Simulation summary

r2SCAN+U run on Ca8Fe5W3O24 (P-1, no. 2) finished: volume of the unit cell = 461.6 Å³, number of atoms in the cell = 40
PET-OMAD-S (machine-learned potential) run on RuB (P-6m2, no. 187) finished: volume of the unit cell = 19.80 Å³, number of formula units Z = 1
r²SCAN run on Pr2FeIrO6 (P2_1/c, no. 14) finished: volume of the unit cell = 246.2 Å³, number of atoms in the cell = 20, volume per atom = 12.31 Å³
GGA-PBEsol run on Pd2In3 (P4/mbm) finished: volume of the unit cell = 189.4 Å³, number of atoms in the cell = 10, volume per atom = 18.94 Å³
GGA-PBEsol run on CaGa4 (Fmmm, no. 69) finished: volume of the unit cell (20 atoms) = 392.2 Å³
r²SCAN run on Be2Si2As3P (C2) finished: volume of the unit cell = 293.4 Å³, number of formula units Z = 2, volume per atom = 18.34 Å³
HSE run on LaHTeS (Pm, no. 6) finished: volume of the unit cell = 212.6 Å³, number of formula units Z = 2
GGA-PBEsol run on NiAs2O4 (P4_2/mbc, no. 135) finished: volume of the unit cell = 376.6 Å³, number of atoms in the cell = 28, volume per atom = 13.45 Å³